Calculated properties

BeHgSe2 (space group I-42d), temperature: 600, bands: hse06, carriers: holes, doping: 19 by AMSET without the carriers' screening of phonons (r2SCAN's bands fitted to HSE06's, without spin-orbit coupling) => p-type Seebeck coefficient S (10¹⁹ cm⁻³, 600 K, AMSET) 459 μV/K, maximum p-type power factor at 600 K from AMSET 12.2 μW/(cm K²), maximum p-type power factor along the best axis at 600 K from AMSET 12.6 μW/(cm K²), thermoelectric power factor (PF) anisotropy ratio, best/worst axis, with hole doping optimized for the best axis (AMSET, T = 600 K) 1.1, peak p-type ZT at 600 K with an assumed lattice thermal conductivity 0.48